DFT results

## O3 Pb1 Si1 (space group Pm3̄m)
DFT-PBEsol results
cell volume (Z = 1): 50.85 Å³

## La3 Lu1 Se6 (space group Pnnm)
r2SCAN+rVV10 results
conventional cell volume: 1080 Å³
number of formula units Z: 4

## Ge1 O4 Si1 (space group P6₃mc)
rigid-ion Morse (force field) results
volume of the unit cell: 226.4 Å³
number of formula units Z: 2

## O4 Sn1 Ti1 (space group Cmmm)
rigid-ion Morse (force field) results
volume of the conventional unit cell (Z = 2): 134.4 Å³

## Y6WS12 (space group R-3)
PET-OMAD-S (machine-learned potential) results
unit cell volume (hexagonal axes, Z = 3): 1275 Å³

## Re4 S4 Se1 Te3 (space group R3m)
rMS-RPBEl results
volume of the conventional unit cell (hexagonal axes): 757.0 Å³
number of formula units Z: 3

## Ni4 Pt1 Sc5 (space group P4/mmm)
DFT-r2SCAN results
conventional cell volume: 160.3 Å³
number of atoms in the cell: 10

## Al5 Cu1 (space group Amm2)
DFT-PBEsol results
unit cell volume: 184.3 Å³
number of atoms in the cell: 12
volume per atom: 15.35 Å³

## InSbS3 (space group R3m)
r2SCAN+rVV10 results
conventional cell volume (hexagonal axes, Z = 3): 350.1 Å³

## As1 Br8 Co2 Cs1 (space group R3̄)
r2SCAN+U+rVV10 results
cell volume (hexagonal axes, 36 atoms): 1093 Å³
volume per atom: 30.35 Å³

## Au1 Cl6 Cs2 Rh1 (space group Fm3̄m)
DFT-PBEsol results
cell volume: 996.8 Å³
number of atoms in the cell: 40

## C1 Ge4 Sn3 (space group Pm)
r2SCAN+SOC results
volume of the conventional unit cell: 190.8 Å³
number of atoms in the cell: 8